Simulation summary

Calculations on a (011) slab of orthorhombic MnFe2B4 (space group Immm) (terminated by Mn over B and, on the other side, terminated by B over Fe) with r2SCAN meta-GGA yield a mean surface energy of 2.99 J/m² and a mean tensile surface stress averaged over directions of 2.3 N/m. With r2SCAN meta-GGA, we obtain for a (100) slab of tetragonal RuPdAl2 (space group P4/mmm) (terminated by 2 Al over RuPd and, on the other side, terminated by RuPd over 2 Al) a mean surface energy of 2.76 J/m² and a mean tensile surface stress averaged over directions of 1.7 N/m. With r2SCAN meta-GGA, we obtain for the (001) surface of SrNi2Si2 (space group Cmcm) (ending in Si over 2 Ni and, on the other side, ending in Sr over Si) a mean surface energy of 1.08 J/m² and a mean tensile surface stress averaged over directions of -0.2 N/m. Calculations on a (10-10) slab of hexagonal TbAuIn (space group P-62m) (terminated by TbAuIn over In and, on the other side, terminated by In over Au) with r2SCAN meta-GGA yield a mean surface energy of 1.31 J/m² and a mean tensile surface stress averaged over directions of 1.2 N/m. Calculations on a (0001) slab of trigonal Ti3TaAl2 (space group P-3m1) (terminated by Al over Ti and, on the other side, terminated by Ti over Al) with r2SCAN meta-GGA yield a mean surface energy of 2.14 J/m² and a mean tensile surface stress averaged over directions of 1.6 N/m. With r2SCAN meta-GGA, we obtain for the (010) surface of Cu2CdGeSeS3 (space group Cm) (ending in half a plane of CuS over CuS and, on the other side, ending in half a plane of CuS over CdGeSeS) a mean surface energy of 0.58 J/m² and a mean tensile surface stress averaged over directions of 0.2 N/m. With r2SCAN meta-GGA, we obtain for a (100) slab of cubic PtCu3 (space group Pm-3m) (terminated by PtCu over 2 Cu and, on the other side, terminated by 2 Cu over PtCu) a mean surface energy of 1.91 J/m² and a mean tensile surface stress averaged over directions of 2.1 N/m. Calculations on a (111) slab of cubic Mn2Al3 (space group P4132) (terminated by 3 Al over 3 Mn and, on the other side, terminated by 3 Al over 3 Al and 3 Mn) with r2SCAN meta-GGA yield a mean surface energy of 1.51 J/m² and a mean tensile surface stress averaged over directions of 0.9 N/m.